First-principles data

r²SCAN+D3(BJ) predicts that TeSbI [P21/m] has a conventional cell volume of 223.6 Å³ and a number of atoms in the cell of 6.

r²SCAN+rVV10 gives YAgRbBr5 [C2/c] a unit-cell volume of 1097 Å³ and a number of atoms in the cell of 32.

r²SCAN+rVV10 gives Pu2BrCl8 [P-1] a volume of the unit cell (11 atoms) of 316.7 Å³ and a volume per atom of 28.79 Å³.

r2SCAN meta-GGA gives PtCa2O4 [Cmmm] a volume of the unit cell of 201.7 Å³ and a number of atoms in the cell of 14.

GGA-PBEsol gives pyrochlore Ta2Cd2O7 a unit cell volume of 1123 Å³, a number of formula units Z of 8 and a volume per atom of 12.76 Å³.

r2SCAN meta-GGA gives rock-salt GaN a unit cell volume (Z = 4) of 74.96 Å³ and a volume per atom of 9.370 Å³.

PBE+D3(BJ) predicts that HfSn2S6 [P-3m1] has a cell volume of 199.8 Å³ and a number of formula units Z of 1.

HSE06 hybrid DFT gives Cu2Ni3Co2 [Cm] (remark: doubtful) a unit cell volume (Z = 2) of 164.3 Å³.

r2SCAN meta-GGA predicts that Ag3AsS4 [Pmn21] has a unit-cell volume of 361.3 Å³, a number of formula units Z of 2 and a volume per atom of 22.58 Å³.

r2SCAN meta-GGA predicts that NiCoPt6Fe4 [P4/mmm] has a volume of the unit cell of 328.2 Å³ and a number of formula units Z of 2.

r2SCAN meta-GGA gives Mg3Ba2H10 [C2/m] a cell volume V (60 atoms) of 759.6 Å³ and a volume per atom of 12.66 Å³.

GGA-PBEsol gives cubic perovskite TiSrO3 a cell volume V (5 atoms) of 58.98 Å³.

r²SCAN+D3(BJ)-ATM predicts that VIr2 [I41/amd] has a unit-cell volume (24 atoms) of 330.1 Å³ and a volume per atom of 13.75 Å³.

HSE06+D3 predicts that Al2InSe3 [C2/m] has a conventional cell volume (24 atoms) of 652.7 Å³.

rVV10 predicts that Pt4La4I3Br [Cm] has a volume of the unit cell (24 atoms) of 782.2 Å³ and a volume per atom of 32.59 Å³.

rVV10 predicts that In4P3N [P-43m] has a cell volume V (8 atoms) of 190.6 Å³ and a volume per atom of 23.82 Å³.